DFT results

crystal	symmetry	functional	average QTAIM atomic volume of C [Å³]	average QTAIM atomic volume of H [Å³]	average QTAIM atomic volume of O [Å³]	average QTAIM atomic volume of N [Å³]
C$_{13}$H$_{8}$N$_{2}$O$_{5}$	P$\bar{1}$	r2SCAN+rVV10	10.2	5.7	16.4	6.9